DFT results

## orthorhombic V₅Si (space group No. 65), at 1.5 GPa
PBEsol+DMFT results
Sommerfeld parameter γ: 17.634 mJ/(mol K²)

## ZrCr2CP (space group Cmcm)
r2SCAN results
energy above the ground-state hull: 43 meV/atom
crystal binding energy relative to isolated atoms: 5.33 eV atom⁻¹
Fermi-level density of states: 0.41 per eV per atom
γ_bare: 4.80 mJ/(mol K²)
density ρ: 6.25 g cm⁻³

## monoclinic Ag₃PtBr₆F₂ (space group No. 12)
r2SCAN+rVV10 results
energy above the ground-state hull: 53 meV/atom
crystal binding energy relative to isolated atoms: 2.79 eV atom⁻¹
Fermi-level density of states: 0.39 per eV per atom
γ_bare: 11.0 mJ/(mol K²)
density ρ: 6.19 g cm⁻³
DFT+SOC formation energy: -0.594 eV atom⁻¹

## orthorhombic Y₄Ru₂Zn₂BC (space group No. 51), 2 + 2 superlattice
PBEsol+DMFT results
Sommerfeld parameter γ: 14.12 mJ/(mol K²)

## cubic Nb₆BiSb (space group No. 200)
r2SCAN results
average linear thermal expansion coefficient at 300 K: 7.164 10⁻⁶/K
mode-averaged Grüneisen parameter at T = 300 K: 1.776
molar heat capacity at constant pressure and 300 K: 193.68 J/(mol K)
S(298.15 K): 263.04 J/(mol K)

## orthorhombic La₂AuSi (space group No. 38)
r2SCAN results
energy above the ground-state hull: 36 meV/atom
crystal binding energy relative to isolated atoms: 4.81 eV atom⁻¹
Fermi-level density of states: 0.84 per eV per atom
γ_bare: 7.88 mJ/(mol K²)
density ρ: 7.64 g cm⁻³
DFT+SOC formation energy: -0.837 eV atom⁻¹

## orthorhombic LaMgFe₂Al₇ (space group No. 55)
r2SCAN results
energy above the ground-state hull: 10 meV/atom
crystal binding energy relative to isolated atoms: 3.96 eV atom⁻¹
Fermi-level density of states: 0.40 per eV per atom
γ_bare: 10.3 mJ/(mol K²)
density ρ: 4.07 g cm⁻³

## orthorhombic CrAs₂(010) (space group No. 36), 11.3 Å film
PBEsol+DMFT results
Sommerfeld parameter γ: 7.530 mJ/(mol K²)

## monoclinic Ta₄CuC (space group No. 8)
PET-MAD, harmonic, at constant volume, on a structure that the potential relaxed and DFT didn't results
MLIP harmonic C_V(298 K): 132.0 J/(mol K)

## hexagonal Ta₂Ru₃VN₆ (space group No. 187), on the lattice of Ta2Nb3VN6
PBEsol+DMFT results
Sommerfeld parameter γ: 27.18 mJ/(mol K²)

## cubic Mo₄CoGaS₈ (space group No. 216)
PBEsol+DMFT results
Sommerfeld parameter γ: 59.29 mJ/(mol K²)

## orthorhombic SrPtGa₂Ge (space group No. 44)
r2SCAN results
energy above the ground-state hull: 81 meV/atom
crystal binding energy relative to isolated atoms: 4.05 eV atom⁻¹
Fermi-level density of states: 0.33 per eV per atom
γ_bare: 3.95 mJ/(mol K²)
density ρ: 8.22 g cm⁻³
DFT+SOC formation energy: -0.631 eV atom⁻¹

## orthorhombic Cs₂CoCrSe₄ (space group No. 70)
r2SCAN+rVV10 results
energy above the ground-state hull: 29 meV/atom
crystal binding energy relative to isolated atoms: 3.56 eV atom⁻¹
Fermi-level density of states: 0.26 per eV per atom
γ_bare: 4.96 mJ/(mol K²)
density ρ: 4.51 g cm⁻³

## Hf4Co5Zn (space group P4/mmm)
r2SCAN results
energy above the ground-state hull: 17 meV/atom
crystal binding energy relative to isolated atoms: 5.39 eV atom⁻¹
Fermi-level density of states: 0.48 per eV per atom
γ_bare: 11.4 mJ/(mol K²)
density ρ: 11.83 g cm⁻³
DFT+SOC formation energy: -0.339 eV atom⁻¹

## NaHSO4·H2O (space group Cc)
r2SCAN results
entropy of lattice vibrations at 50 K: 17 J/(mol K)
entropy of lattice vibrations at 100 K: 52 J/(mol K)
entropy of lattice vibrations at 200 K: 114 J/(mol K)
entropy of lattice vibrations at 298 K: 164 J/(mol K)
entropy of lattice vibrations at 600 K: 279 J/(mol K)
entropy of lattice vibrations at 1000 K: 382 J/(mol K)
expt.: standard entropy 155 J/(mol K) for NaHSO4(H2O) (298.15 K)

## AgIn with 5/10 substitution of Ag atoms by Ni and 1/10 substitution of In atoms by Bi
r2SCAN results
remark: it fails the test of stability
relative volume of formation: -8.89 %
heat of formation: -0.0216 eV/atom
energy relative to competing phases: 0.13 eV/atom